[r²SCANh] ZnSiAsP in I2₁2₁2₁, #24: cell volume V (Z = 4) = 321.4 Å³
[vdW-DF] fergusonite YNbO4 in C2/c: unit cell volume (Z = 4) = 313.7 Å³, volume per atom = 13.07 Å³
[r2SCAN] LiMnScWO₆ in R3, #146: volume of the unit cell (hexagonal axes) = 327.9 Å³, number of formula units Z = 3, volume per atom = 10.93 Å³
[r2SCAN] Cu₂HgIn₂Se₃S₂ in Cm, #8: volume of the unit cell = 481.0 Å³, number of atoms in the cell = 20
[PBEsol] Mn2OSe in P-4m2: unit cell volume = 62.66 Å³, number of atoms in the cell = 4, volume per atom = 15.67 Å³
[r2SCAN] AgAlGeSe₄ in I-4, #82: cell volume V (14 atoms) = 356.2 Å³, volume per atom = 25.44 Å³
[rev-vdW-DF2] As2TeSe2 in C2: conventional cell volume = 543.4 Å³, number of formula units Z = 4
[r2SCAN] TaNb₂Mo₅ in Fmmm, #69: unit cell volume (32 atoms) = 525.0 Å³
[optPBE-vdW] Mn₂Fe₂PdCo in P2/m, #10: volume of the unit cell = 78.09 Å³, number of atoms in the cell = 6
[PBEsol] RbGdSe2 in R-3m: cell volume V (hexagonal axes, Z = 3) = 363.0 Å³, volume per atom = 30.25 Å³
[r2SCAN] Li₃LaTi₂Nb₂O₁₂ in R3, #146: unit cell volume (hexagonal axes, 120 atoms) = 1301 Å³
[r²SCAN+rVV10] Zr₂Se₅ in Pmmn, #59: cell volume V = 357.0 Å³, number of formula units Z = 2
[PBEsol] La4SSe5 in Immm: cell volume = 605.8 Å³, number of formula units Z = 2, volume per atom = 30.29 Å³
[PBEsol] V₃C₈O₆ in P-31m, #162: volume of the conventional unit cell = 183.6 Å³, number of atoms in the cell = 17, volume per atom = 10.80 Å³
[r2SCAN] NbPdP₂ in Pnma, #62: unit cell volume = 240.2 Å³, number of formula units Z = 4, volume per atom = 15.01 Å³
[HSE06] KBa₂O₆At in R-3, #148: unit cell volume (hexagonal axes, Z = 3) = 524.3 Å³, volume per atom = 17.48 Å³
[PBEsol] thortveitite-type In₂Si₂O₇: unit cell volume (22 atoms) = 265.2 Å³, volume per atom = 12.06 Å³
[MACE-MPA-0 (machine-learned potential)] BaPt4Si4 in I4/m: cell volume V (18 atoms) = 340.9 Å³
[PBEsol] Cs₅AuAs₂ in R-3m, #166: unit cell volume (hexagonal axes, 24 atoms) = 916.8 Å³
[PBEsol] W3Ag in P2/m: unit cell volume (4 atoms) = 63.63 Å³
[r2SCAN] NdB₆ in Pm-3m, #221: volume of the conventional unit cell = 70.42 Å³, number of formula units Z = 1
[PET-OMat-S (machine-learned potential)] Sr₆GeN₂ in C2/m, #12: cell volume (18 atoms) = 575.6 Å³
[r²SCAN+rVV10] BiCuVO₆ in P-1, #2: unit cell volume (Z = 2) = 246.8 Å³, volume per atom = 13.71 Å³
[r2SCAN] TiFeB in P-62m, #189: unit cell volume = 90.63 Å³, number of atoms in the cell = 9
[r²SCAN+rVV10] Pb₃Sn₂Se₂Te₃ in Imm2, #44: volume of the unit cell (20 atoms) = 623.6 Å³
[r2SCAN] Cu₂InS₃ in Cc, #9: volume of the unit cell = 475.7 Å³, number of formula units Z = 4
[LDA] Ag₂CuTaTe₄ in P-42m, #111: cell volume = 220.9 Å³, number of formula units Z = 1
[r²SCAN+D3(BJ)] BaPt₂Zn₃ in P6/mmm, #191: volume of the unit cell (6 atoms) = 115.1 Å³
[PET-OMat-S (machine-learned potential)] AgInSn in P6₃mc, #186: unit-cell volume (6 atoms) = 152.3 Å³, volume per atom = 25.38 Å³
[PBEsol] Co₂ZnGe in Cmmm, #65 (remark: doubtful: it relaxed to a cell whose proportions differ from the given one's by over 8%): unit cell volume (8 atoms) = 91.30 Å³
[mBEEF] AlPt2Ga in I4/mmm: cell volume = 113.7 Å³, number of atoms in the cell = 8
[SevenNet-l3i5+D3(BJ) (machine-learned potential)] vacancy-ordered double perovskite Rb₂SnBr₆ in Fm-3m, #225: volume of the unit cell = 1217 Å³, number of atoms in the cell = 36, volume per atom = 33.80 Å³